Computed values

Sn5SSe3Te (space group I4mm, #107), with the lattice vectors of Pb5SSe3Te
functional: r²SCAN
calculated band gap: 0.38 eV

platinum pentafluoride (PtF5) (space group P21/c, #14)
functional: r2SCAN+rVV10
states at Fermi level with spin-orbit coupling: 0.37 per eV per atom
cohesive energy with spin-orbit coupling: 3.04 eV/atom

thortveitite-type zinc pyrovanadate, (001) plane strained biaxially by -1.5%
functional: HSE
calculated band gap: 3.85 eV

FeCo7 (space group Fmmm, #69)
functional: r²SCAN
shear modulus: 92.0 GPa
Young's modulus: 240 GPa
Poisson ratio: 0.31
density: 8.88 g/cm³
hydrostatic bulk modulus: 207 GPa
universal anisotropy index: 2.3

BaAgAlGa2 (space group Imm2, #44)
functional: rMS-RPBEl
calculated band gap: 0.00 eV

Ca2Ag3Au (space group Cm, #8), (010) slab, terminated by Ca2Ag3Au over Ca2Ag3Au
functional: r²SCAN
tensile surface stress averaged over directions: 0.5 N/m

TaPd6Ag (space group P4/mmm, #123)
functional: r²SCAN
shear modulus: 64.0 GPa
Young's modulus: 172 GPa
Poisson ratio: 0.34
density: 12.5 g/cm³
hydrostatic bulk modulus: 181 GPa
universal anisotropy index: 1.3

ordered Hf0.25Zr0.75Se2 (space group R-3m, #166)
functional: r2SCAN+rVV10 shifted to the HSE06 gap
refractive index at long wavelengths: 3.16
electronic permittivity: 9.97
refractive index at 589 nm: 4.33
birefringence at long wavelengths: 0.608
birefringence at 589 nm: 1.182
onset of direct absorption at 1 per μm: 1.78 eV

TiCo5Ga4 (space group P4/mmm, #123)
functional: r²SCAN
resistivity times mean free path along worst axis: 644 ×10⁻¹⁶ Ω m²

CuMnIn4Se8 (space group R3m, #160)
functional: HSE
calculated gap of one spin: 0.93 eV

Hf5NiSn3 (space group P63/mcm, #193), (10-10) slab
functional: r²SCAN
adsorption energy of O by r2SCAN: -3.30 eV
adsorption energy of C by r2SCAN: 1.30 eV
adsorption energy of C less that of O by r2SCAN: 4.59 eV

W2Ir5Pt (space group Amm2, #38), neutral tungsten vacancy (site 1 of 2), periodic cell with 32 atoms
functional: HSE
density of states within about 0.4 eV of the Fermi level: 0.426 states/eV per atom

Cd3Ta2O8 (space group C2/c, #15)
functional: r²SCAN
binding energy of a hydrogen-like donor: 37.2 meV
orbital radius of a hydrogen-like donor: 11.3 Å
static permittivity that screens a point charge: 17.3

Mg8RuIn2 (space group Immm, #71)
functional: r²SCAN
resistivity times mean free path along worst axis: 21.5 ×10⁻¹⁶ Ω m²

SiS2F12 (space group Pnnm, #58)
functional: HSE06+D3
volume: 13.7 Å³ per atom

Ti8TaW11N20 (space group P4mm, #99)
functional: r²SCAN
density: 11.04 g/cm³
cohesive energy: 6.80 eV/atom
states at Fermi level: 0.30 per eV per atom

MgPdF6 (space group P-31c)
functional: r²SCAN
mean Bader basin volume (Mg): 4.6 Å³
mean Bader basin volume (Pd): 10.2 Å³
mean Bader basin volume (F): 13.2 Å³

BaTb2ZnO5 (space group Pnma, #62), calculated at 300 K
functional: r²SCAN
lattice thermal conductivity within one 100 nm grain (a): 2.3 W/(m K)
lattice thermal conductivity within one 100 nm grain (b): 3.1 W/(m K)
lattice thermal conductivity within one 100 nm grain (c): 2.2 W/(m K)

zirconium tetrafluoride (ZrF4) (space group P21/c, #14), n-type conduction
functional: HSE06 + SOC
Seebeck coefficient at 600 K (doping 1e+18 per cm³): -720 μV/K
Seebeck coefficient at 600 K (doping 1e+19 per cm³): -522 μV/K
Seebeck coefficient at 600 K (doping 1e+20 per cm³): -325 μV/K
Seebeck coefficient at 600 K (doping 1e+21 per cm³): -144 μV/K

AgIn3P2Te2 (space group P-4m2, #115)
functional: r2SCAN+rVV10
percent change of axes for 1 percent of volume (a): 0.34
percent change of axes for 1 percent of volume (c): 0.31

Nb4WSi3 (space group I4/mcm)
functional: r²SCAN
formation energy: -0.64 eV per atom

La2CuGaAl6 (space group P4mm, #99)
functional: r²SCAN
elastic constant (C11): 139 GPa
elastic constant (C12): 41.2 GPa
elastic constant (C13): 57.2 GPa
elastic constant (C33): 138 GPa
elastic constant (C44): 62.0 GPa
elastic constant (C66): 58.4 GPa

Ni2CuAuZn4 (space group R-3m, #166)
functional: r²SCAN
states at Fermi level with spin-orbit coupling: 0.37 per eV per atom

Ta2MoTe6 (space group C2/m, #12)
functional: r2SCAN+rVV10
formation energy: -0.36 eV per atom

RuNi3Al4 (space group Cmmm, #65), gold substituting for ruthenium, 1 of 4 replaced
functional: rev-vdW-DF2
remark: doubtful: it includes the strain energy of another functional's geometry
substitution energy: 1.05 eV

ScIrGa3 (space group Pm-3m)
functional: r²SCAN
reflectance (450 nm): 48 %
reflectance (550 nm): 50 %
reflectance (633 nm): 48 %
reflectance (650 nm): 48 %

InSbTe3 (space group R3m, #160), n-type conduction
functional: HSE06 + SOC
Seebeck coefficient at 600 K (doping 1e+18 per cm³): -105 μV/K
Seebeck coefficient at 600 K (doping 1e+19 per cm³): -188 μV/K
Seebeck coefficient at 600 K (doping 1e+20 per cm³): -204 μV/K
Seebeck coefficient at 600 K (doping 1e+21 per cm³): -77 μV/K

V2AuC (space group R-3m)
functional: r²SCAN
elastic constant (C11): 347 GPa
elastic constant (C12): 101 GPa
elastic constant (C13): 145 GPa
elastic constant (C33): 347 GPa
elastic constant (C44): 93.7 GPa
elastic constant (C14): 25.1 GPa

BiSe2 (space group C2/m), holes
functional: HSE06 + SOC
Seebeck coefficient at 300 K (doping 1e+18 per cm³): 432 μV/K
Seebeck coefficient at 300 K (doping 1e+19 per cm³): 242 μV/K
Seebeck coefficient at 300 K (doping 1e+20 per cm³): 99 μV/K
Seebeck coefficient at 300 K (doping 1e+21 per cm³): 44 μV/K

CaOs2O6 (space group P-31m, #162)
functional: HSE06, on the structure from r2SCAN, of the electrons alone, at long wavelengths
birefringence: 0.837
refractive index: 2.410

MgPSe3 on BiOI
functional: HSE06 with r2SCAN's spin-orbit shift
calculated lower sheet's gap: 2.015 eV
calculated upper sheet's gap: 3.039 eV

wurtz-stannite AgCd2GaSe4 (space group Pmn21)
functional: r2SCAN+rVV10
field gradient Vzz (Ag): 2.04 ×10²¹ V/m²
field gradient's asymmetry (Ag): 0.03
field gradient Vzz (Cd): 1.59 ×10²¹ V/m²
field gradient's asymmetry (Cd): 0.59
field gradient Vzz (Ga): -0.36 ×10²¹ V/m²
field gradient's asymmetry (Ga): 0.80